Computed values

r2SCAN+rVV10 run on Ce(SO4)2·4H2O (space group Fddd, No. 70) finished: layer electron affinity = 5.95 eV, layer thickness between outermost nuclei = 5.11 Å, layer spacing in the crystal = 6.67 Å, shortest contact between layers = 1.67 Å
r2SCAN+rVV10 run on PdTeBr2 (space group P-1) finished: layer electron affinity = 5.36 eV, layer thickness between outermost nuclei = 6.82 Å, layer spacing in the crystal = 7.81 Å, shortest contact between layers = 3.50 Å